First-principles data

At the r²SCAN+rVV10 with HSE06 band edges level, an Al-on-Sb antisite in monoclinic Cs3Al2Sb3 in P21/m, No. 11 (site 2e at 0.32 0.25 0.46) shows an ε(2+/+) − E_v of 0.24 eV, an E_c − ε(2+/+) of 1.02 eV, an ε(+/0) − E_v of 0.46 eV, an E_c − ε(+/0) of 0.80 eV, an ε(0/-) − E_v of 0.94 eV and an E_c − ε(0/-) of 0.32 eV.